r2SCAN run on As2BiPd4Sr [P4/mmm, no. 123] finished: formation energy from the elements = -0.57 eV per atom
r2SCAN run on CuSb2Ti5 [I4/mcm, no. 140] finished: formation energy from the elements = -0.45 eV per atom
r2SCAN run on Cl5Nb3O2 [Pnnm, no. 58] finished: energy above hull (E_hull) = 0.0 meV/atom, cohesion energy = 5.10 eV per atom, ρ_calc = 4.06 g/cm^3; vs observed: density 4.14 g/cm³ (single crystal, 295 K, X-ray density, single-crystal X-ray diffraction)
r2SCAN+SOC run on half-Heusler BiLaPd, electrons (remark: The undoped crystal's own electrons and holes change the coefficient by 10 μV/K or more up to 10¹⁹ per cm³ at 300 K, up to 10²⁰ at 600 K and up to 10²⁰ at 900 K, and the second set's often at heavier doping and lower temperature too. Those values, of which some even have their sign reversed, hang on the gap, and on giving electrons and holes the same relaxation time. HSE06 gives these bands a gap of 0.24 eV) finished: S (600 K, doping 1e+18 cm⁻³) = 7 μV/K, S (600 K, doping 1e+19 cm⁻³) = -83 μV/K, S (600 K, doping 1e+20 cm⁻³) = -263 μV/K, S (600 K, doping 1e+21 cm⁻³) = -102 μV/K
r2SCAN+U shifted to the HSE06 gap run on CaF5Fe [C2/c, no. 15] finished: long-wavelength refractive index = 1.47, electronic part of the relative permittivity (εel) = 2.17, index of refraction at 589 nm = 1.49, static electronic birefringence = 0.038, optical anisotropy Δn (589 nm) = 0.042, Abbe number (νd) = 47
r2SCAN run on CuTe2 [Pa-3] finished: intraband plasma frequency Ωp = 3.3 eV, ⟨v_F²⟩^(1/2) = 0.42 ×10⁶ m/s, Allen–Dynes logarithmically averaged phonon energy = 8.8 meV, λ-weighted rms phonon frequency √⟨ω²⟩ = 11 meV, product λ⟨ω²⟩ of electron-phonon coupling strength and mean-square phonon energy = 69 meV², phonon energy at which the cumulative electron-phonon coupling λ(ω) reaches half its total = 8.4 meV
PBEsol run on Ga2La2O2SSe3 [Pmc21, no. 26] finished: one-third of the trace of the high-frequency dielectric tensor = 8.144, directionally averaged long-wavelength refractive index = 2.854
r2SCAN+rVV10 run on BrIPuSe2 [P-1, no. 2] finished: magnetization M = 0.00 μ_B/atom
r2SCAN+rVV10 run on HgNaPS4 [I-4, no. 82] finished: n-type DOS effective mass = 0.48 m₀, effective conduction band density of states (300 K) = 8.3e+18 cm⁻³, E_CB2 − E_CB1 = 1.36 eV, hole mass = 2.4 m₀, hole density-of-states effective mass = 4.9 m₀, effective valence band density of states (300 K) = 2.7e+20 cm⁻³
r2SCAN run on CrRhIr [I4mm] finished: maximum spin moment within an atomic sphere = 2.54 μB
WC run on C2HfTa2 [Immm, no. 71] finished: calculated band gap = 0.00 eV
r2SCAN run on vlodavetsite (Ca2Al(SO4)2ClF2·4H2O) finished: rms displacement of Ca along c at 298 K = 0.086 angstrom, r.m.s. amplitude of thermal vibration of Ca transverse to the c-axis at T = 298 K = 0.104 angstrom, rms displacement of Al along c at 298 K = 0.079 angstrom, r.m.s. amplitude of thermal vibration of Al transverse to the c-axis at T = 298 K = 0.111 angstrom, rms displacement of H along c at 298 K = 0.172 angstrom, r.m.s. amplitude of thermal vibration of H transverse to the c-axis at T = 298 K = 0.183 angstrom
r2SCAN run on scheelite strontium tungstate, self-trapped electron finished: polaron binding energy = 0.86 eV, level position below the CBM = 1.97 eV, lattice distortion energy = 1.11 eV, hopping barrier = 0.36 eV
r2SCAN+U run on CaCoO6Te [Cc, no. 9] finished: EFG tensor eigenvalue Vzz for Ca = -1.93 ×10²¹ V/m², EFG asymmetry (Ca) = 0.21, modulus of the calcium nuclear quadrupole coupling e²Qq/h = 1.91 MHz, highest Ca NQR frequency = 0.407 MHz, EFG tensor eigenvalue Vzz for Co = -17.1 ×10²¹ V/m², EFG asymmetry (Co) = 0.07
r2SCAN run on Ag14InBi [P4/mmm] finished: silver 4d density of states at the Fermi energy per eV per silver atom = 0.044, indium 5s density of states at the Fermi energy per eV per indium atom = 0.099, indium 5p density of states at the Fermi energy per eV per indium atom = 0.82, bismuth 6s density of states at the Fermi energy per eV per bismuth atom = 0.031, bismuth 6p density of states at the Fermi energy per eV per bismuth atom = 0.60
AM05 run on BaZn2Sb [P4mm] finished: DOS within ~0.2 eV of EF = 0.528 states/eV per atom, avg. Fermi velocity vF = 4.141 10⁵ m/s, direction-averaged Drude plasma frequency = 3.120 eV, Drude plasma frequency for light polarized in the basal plane = 3.351 eV, intraband plasma energy for polarisation parallel to the c axis = 2.598 eV, orientation-averaged ρλ product = 23.41 10⁻¹⁶ Ω m²
WC run on Ge8SSe2Te5 [Pm, no. 6], Se_Te⁰ (site 5 of 5), 32-atom simulation cell finished: calculated widest DOS gap near the Fermi level EF = 0.296 eV, calculated gap between the highest occupied and lowest unoccupied levels = 0.296 eV
HSE06 run on 4H-SiC [P63mc], vanadium (V, which isn't a vacancy) on Si's site next to a vacancy of C finished: E_bind (isolated defects minus complex) for V_Si⁰ + Va_C²⁺ -> (V_Si-Va_C)²⁺ = 0.65 eV, E_bind (isolated defects minus complex) for V_Si⁰ + Va_C⁺ -> (V_Si-Va_C)⁺ = 2.00 eV, E_bind (isolated defects minus complex) for V_Si⁰ + Va_C⁰ -> (V_Si-Va_C)⁰ = 2.28 eV, E_bind (isolated defects minus complex) for V_Si⁻ + Va_C⁰ -> (V_Si-Va_C)⁻ = 2.57 eV, E_bind (isolated defects minus complex) for V_Si⁻ + Va_C⁻ -> (V_Si-Va_C)²⁻ = 2.75 eV
r2SCAN run on Mg3PdAu4 [P4/mmm] finished: average Bader charge of Mg = 1.62 e, average Bader charge of Pd = -0.25 e, average Bader charge of Au = -1.16 e
r2SCAN run on Mg2Pt2SiZn [Ibam, no. 72] finished: platinum 5d density of states at the Fermi energy per eV per platinum atom = 0.18, zinc 3d density of states at the Fermi energy per eV per zinc atom = 0.007, silicon 3p density of states at the Fermi energy per eV per silicon atom = 0.45
rev-vdW-DF2 run on CGeSi [P-3m1, no. 164], biaxially strained by -1.2% in the (0001) plane finished: mean atomic volume = 14.7 A^3/atom
r2SCAN run on NaORb [P4/nmm, no. 129] finished: magnetization M = 0.00 μ_B/atom
r2SCAN+rVV10 run on cubic LiZn (111)/orthorhombic Sn2S3 (001) (remark: this method failed a lab check: work of separation) finished: W_sep = 1.01 J m-2
r2SCAN run on MoNbSi4 [P2, no. 3] finished: formation energy from the elements = -0.47 eV per atom
MS2 run on L12 Pt3Ge [Pm-3m] finished: calculated band gap = 0.00 eV
PBEsol run on CrCoB [Fmmm], (110) surface, 5.3 Å film finished: work function = 4.48 eV
r2SCAN+rVV10 run on Pm-3m LaCd(110) on F-43m ScPdSb(110) finished: minimum distance across the interface d_min = 2.83 angstrom, potential step due to the interface dipole = -0.602 eV
rev-vdW-DF2 run on CaI3In [P21/m, no. 11] finished: calculated lowest direct bandgap = 2.842 eV
r2SCAN run on Al5AuBaPt [Imm2, no. 44] finished: average interband dielectric loss factor ε″ over the 800–2500 nm band = 26
r2SCAN run on Li6Au3In [P21/m] finished: formation energy from the elements = -0.46 eV per atom
r2SCAN run on Y2Ni2Pd [Immm] finished: absorption cross section per unit volume of a small sphere in water from 400 to 700 nm = 16 μm²/μm³, absorption cross section per unit volume of a small sphere in water from 700 to 1350 nm = 5.9 μm²/μm³
r2SCAN+rVV10 run on Rb3HoY2Te6 [C2/m] finished: effective mass of electrons = 0.50 m₀